DFT results

compound  symmetry  theory  remark  total magnetic moment per formula unit [μB]
MnIn2S2Se2  #1  vdW-DF-cx+U  another spin order may be lower  5.00
FeCo2PtN  #123  rMS-RPBEl  -  6.29
Mn2Mo3O11  #5  r2SCAN+U  -  0.00
BeSnP2  I-42d  DFT (r2SCAN)  -  0.00
V3O7  Pmma  DFT (r2SCAN)  the magnetic order is undecided  1.0
MnMoF6  #148  DFT (r2SCAN)  -  7.00
ZrTaTc2  #225  DFT (r2SCAN)  -  0.00
Mn2Al3Si  Fd-3m  DFT (r2SCAN)  -  0.00